Computed values

formula & symmetry & functional & result \\
\hline
FrSH & I4/m & r²SCAN+rVV10 & mean Bader atomic volume of francium 39.9 Å^3; mean Bader atomic volume of hydrogen 6.0 Å^3; mean Bader atomic volume of sulfur 34.3 Å^3 \\
CuNiF₆ & R3̄ & MACE-MPA-0 (machine-learned potential) & atomic volume 12 A^3/atom \\